Calculated properties

[r²SCAN] tetragonal PdNi2Ti3 (P4/mmm): absolute value of eQV_zz/h at the palladium nucleus = 15.5 MHz, max. NQR freq. (Pd) = 4.64 MHz
[r2SCAN+rVV10] rhombohedral MgCaPBr (R-3m): absolute value of eQV_zz/h at the bromine nucleus = 10.4 MHz, max. NQR freq. (Br) = 5.20 MHz
[r²SCAN] CuGeON (Pmc21): absolute value of eQV_zz/h at the germanium nucleus = 24.6 MHz, max. NQR freq. (Ge) = 3.94 MHz, principal EFG component V_zz at the O site = 12.1 ×10²¹ V/m², (V_xx − V_yy)/V_zz at the O site = 0.56, absolute value of eQV_zz/h at the oxygen nucleus = 7.50 MHz, max. NQR freq. (O) = 2.13 MHz
[r2SCAN+rVV10] Rb2KPaI8 (P-1): absolute value of eQV_zz/h at the potassium nucleus = 4.89 MHz, max. NQR freq. (K) = 2.48 MHz, principal EFG component V_zz at the Pa site = 8.67 ×10²¹ V/m², (V_xx − V_yy)/V_zz at the Pa site = 0.52
[r2SCAN+rVV10] monoclinic AcGaCs2I6 (C2/m): absolute value of eQV_zz/h at the gallium nucleus = 2.50 MHz, max. NQR freq. (Ga) = 1.32 MHz, principal EFG component V_zz at the Ac site = 4.74 ×10²¹ V/m², (V_xx − V_yy)/V_zz at the Ac site = 0.60
[r2SCAN+rVV10] monoclinic AlLaBaSe4 (P21/m): absolute value of eQV_zz/h at the lanthanum nucleus = 46.4 MHz, max. NQR freq. (La) = 9.09 MHz, principal EFG component V_zz at the Al site = -0.50 ×10²¹ V/m², (V_xx − V_yy)/V_zz at the Al site = 0.54, absolute value of eQV_zz/h at the aluminum nucleus = 1.76 MHz, max. NQR freq. (Al) = 0.502 MHz
[r2SCAN+rVV10] orthorhombic InAuS2 (Pccm): absolute value of eQV_zz/h at the sulfur nucleus = 7.22 MHz, max. NQR freq. (S) = 3.66 MHz
[r²SCAN] monoclinic AlCu (C2/m): absolute value of eQV_zz/h at the aluminum nucleus = 1.74 MHz, max. NQR freq. (Al) = 0.521 MHz
[r2SCAN+rVV10] triclinic C16H16ClNO2S (P-1): absolute value of eQV_zz/h at the sulfur nucleus = 2.45 MHz, max. NQR freq. (S) = 1.23 MHz, principal EFG component V_zz at the Cl site = 34.5 ×10²¹ V/m², (V_xx − V_yy)/V_zz at the Cl site = 0.05, absolute value of eQV_zz/h at the chlorine nucleus = 68.1 MHz, max. NQR freq. (Cl) = 34.1 MHz